Computed values

According to r2SCAN, Al1 O2 Rh1 (P6₃/mmc, No. 194) has an energy above hull (E_hull) of 95 meV atom⁻¹, a cohesive energy per atom of 5.85 eV/atom, a total DOS at the Fermi energy of 0.46 per eV per atom, a band-structure Sommerfeld coefficient γ_band of 4.28 mJ/(mol K²) and a calculated density of 6.68 g/cm3.